Computed values

Calculations on rhombohedral Co11LiO17 (space group R3m) with PBE+U yield a unit cell volume (hexagonal axes, Z = 3) of 984.0 Å³ and a volume per atom of 11.31 Å³.
Calculations on hexagonal La2O3 (space group P-3m1) with LDA+U yield a volume of the unit cell of 77.76 Å³ and a number of formula units Z of 1.
With r2SCAN meta-GGA, we obtain for La2Ni4InSn3 (space group P-4m2) a unit cell volume (Z = 1) of 203.4 Å³.
With rev-vdW-DF2, we obtain for triclinic LuNO2Cl2 (space group P-1) a cell volume V of 241.1 Å³, a number of formula units Z of 2 and a volume per atom of 20.09 Å³.
With HSE06 hybrid DFT, we obtain for alpha-ZnP2O6 a cell volume V (Z = 4) of 417.2 Å³.
With r2SCAN meta-GGA, we obtain for monoclinic Ga2In6Ag (space group C2/m) a conventional cell volume (Z = 2) of 431.6 Å³ and a volume per atom of 23.98 Å³.
With r2SCAN meta-GGA, we obtain for Nb3CP (space group Cmcm) a conventional cell volume (20 atoms) of 282.0 Å³.
Calculations on Rb3TeH (space group Pm-3m) with DFT (PBEsol) yield a unit cell volume of 169.8 Å³ and a number of atoms in the cell of 5.
With PET-OMat-S (machine-learned potential), we obtain for orthorhombic Ru2YLaGe2Si4 (space group Amm2) a unit cell volume (20 atoms) of 368.3 Å³.
With r2SCAN meta-GGA, we obtain for cubic Ti6Sc2N7 (space group P4332) a unit cell volume of 636.6 Å³, a number of formula units Z of 4 and a volume per atom of 10.61 Å³.
Calculations on rhombohedral BiRbCl6 (space group R-3m) with HSE06 hybrid DFT yield a volume of the conventional unit cell (hexagonal axes, Z = 3) of 854.8 Å³.
Calculations on Au2RuO5 (space group P1) with r2SCAN meta-GGA yield a unit cell volume (8 atoms) of 160.5 Å³.
Calculations on cubic SnCsCl3 with PET-OMat-S (machine-learned potential) yield a cell volume (5 atoms) of 179.0 Å³.
Calculations on monoclinic W2Cs2O7 (space group C2/c) with r2SCAN meta-GGA yield a cell volume V (Z = 4) of 976.4 Å³.
With DFT (PBEsol), we obtain for hexagonal InZr4C2S (space group P-6m2) a cell volume V of 131.8 Å³, a number of formula units Z of 1 and a volume per atom of 16.47 Å³.
With PET-MAD-S 1.6+D3(BJ) (machine-learned potential), we obtain for N2O (space group Pnma) a volume of the conventional unit cell (12 atoms) of 186.7 Å³.
With DFT (PBEsol), we obtain for monoclinic Pd2GeSi (space group Pm) a unit-cell volume of 242.8 Å³, a number of formula units Z of 4 and a volume per atom of 15.17 Å³.
Calculations on tetragonal Al3NiRu2 (space group P4/mmm) with HSE12s yield a unit cell volume of 75.96 Å³ and a number of formula units Z of 1.
Calculations on monoclinic HfS3 (space group P21/m) with PBE+D3(BJ) yield a volume of the conventional unit cell of 158.7 Å³ and a number of atoms in the cell of 8.
Calculations on Ca3GeCl3 (space group Pm-3m) with DFT (PBEsol) yield a volume of the unit cell (7 atoms) of 186.6 Å³.
With SevenNet-0+D3(BJ) (machine-learned potential), we obtain for orthorhombic ThSF2 (space group Pmmn) a volume of the unit cell of 129.9 Å³, a number of atoms in the cell of 8 and a volume per atom of 16.24 Å³.
With r2SCAN meta-GGA, we obtain for tetragonal Hg5SeTe4 (space group I-4) a cell volume of 684.5 Å³ and a number of formula units Z of 2.
Calculations on cubic SnMnTi2 (space group Fm-3m) with DFT (PBEsol) (remark: doubtful) yield a volume of the unit cell of 248.7 Å³ and a number of formula units Z of 4.
Calculations on orthorhombic TaCa2Te4 (space group Pbam) with r2SCAN meta-GGA yield a volume of the conventional unit cell of 867.7 Å³ and a number of formula units Z of 4.